compound, space group, case, observed, theory, remark, result
Hf2Ni2Rh4B, I4/mmm, -, -, r²SCAN, -, ΔHf -0.82 eV per atom
orthorhombic YMg₅Ir, Cmcm, -, -, r²SCAN, -, density of states at the Fermi level 0.37 per eV per atom
monoclinic SrCaBi₃, C2/c, -, -, r²SCAN, -, cell volume per atom 34.1 Å³/atom
monoclinic Sr₃Au₂Ge₄, C2/m, -, -, r²SCAN, -, "Drude plasma energy ħΩ_p 2.89 eV; √⟨v_F²⟩ 4.78 ×10⁵ m/s; interconnect figure of merit ρλ 29.7 ×10⁻¹⁶ Ω m²; minimum plasma energy ħω_p 1.68 eV; ωp,max 3.91 eV; ρ × λ (best axis) 17.1 ×10⁻¹⁶ Ω m²"
tetragonal NiPd₃S₄, P4₂/m, -, -, r²SCAN, -, energy above the convex hull 0.0 meV/atom; E_coh 4.08 eV per atom; mass density 6.28 g/cc
MgCdO2, Cm, "Pr on Cd's site, site 2a at 0.51 0 0.51", -, r2SCAN with HSE06 band edges, further charges may be stable; 4f levels left out, donor level (+/0) above Ev 2.36 eV; donor level (+/0) below Ec 0.06 eV
monoclinic tristrontium tungstate, C2/m, -, -, r²SCAN, -, hole effective mass mh* at 3° from the (001) normal 2.5 m_e; hole effective mass mh* at 3° from [100] 2.9 m_e; hole effective mass along [010] 3.9 m_e
BaSe2S, P-421m, -, -, r2SCAN with spin–orbit coupling, "The undoped crystal's own electrons and holes change the coefficient by 10 μV/K or more up to 10¹⁸ per cm³ at 900 K, and the second set's often at heavier doping and lower temperature too. Those values hang on the gap, and on giving electrons and holes the same relaxation time. r2SCAN usually makes a gap too narrow. HSE06 gives these bands a gap of 1.86 eV", relaxation-time-normalized electrical conductivity of the undoped crystal parallel to the a axis at 600 K 4.2e-05 ×10¹⁸ per Ω m s; relaxation-time-normalized electrical conductivity of the undoped crystal parallel to the a axis at 900 K 0.0052 ×10¹⁸ per Ω m s; σcc/τ at zero doping and T = 600 K 2.2e-05 ×10¹⁸ per Ω m s; σcc/τ at zero doping and T = 900 K 0.0025 ×10¹⁸ per Ω m s
elpasolite Na₂LiAlH₆, -, -, density 1.405 g/cm³, HSE06, -, calculated direct band gap 3.91 eV; mass density 1.47 g/cc; ΔE vs. competing phases -7 meV/atom
tetragonal La₃ScPt₄, P4/mmm, -, -, SevenNet-0 (machine-learned potential), without LO-TO splitting, ω_max(Γ) 172 cm-1
CsCaP, P-62m, -, -, CAM-B3LYP, doubtful, calculated Eg 2.61 eV
monoclinic Cs₂K₄Fe₂O₅, C2/m, -, -, r2SCAN+U, -, first-neighbor distance r(Fe–O) 1.86 angstrom; first-neighbor distance r(K–O) 2.63 angstrom; first-neighbor distance r(Cs–O) 3.14 angstrom
CmHCl2, R3m, -, -, r2SCAN+rVV10 shifted to the HSE06 gap, -, n(0) 1.97; electronic contribution to the dielectric constant 3.87; refractive index at a wavelength of 589 nm 2.01; long-wavelength Δn 0.122; refractive-index anisotropy at 589 nm 0.135; νd 36
monoclinic pentabismuth heptaoxide nitrate, P2₁/c, -, -, r²SCAN, -, bulk/shear modulus ratio 1.69; longitudinal sound velocity 2.88 km s⁻¹; speed of sound (transverse waves) 1.66 km s⁻¹; average sound speed v_avg 1.84 km s⁻¹; Debye temperature θD 215 K; minimum lattice contribution to the thermal conductivity 0.53 W/(m K)
monoclinic Zr₂TaS₅Te, Cm, -, -, r2SCAN+D3(BJ), -, d_min(Te–first shell) 2.884 angstrom; distance from Te to its farthest first-shell neighbor 2.896 angstrom
hexagonal K₆MgO₄, P6₃mc, -, -, r²SCAN, -, Fröhlich α (electrons) 2.96; Eb (electron polaron) 142 meV; conduction-band polaron mass 1.1 m_e; Fröhlich polaron coupling constant for holes 7.42; average longitudinal optical (LO) phonon energy 46 meV